[DFT (r2SCAN)] Ba3Pd2Ga3 (space group No. 63): distance to the convex hull = 67 meV per atom, atomisation energy per atom = 3.44 eV/atom, DOS at EF = 0.68 per eV per atom, bare linear specific-heat coefficient γb = 12.88 mJ/(mol K²), calculated density = 6.24 g/cm^3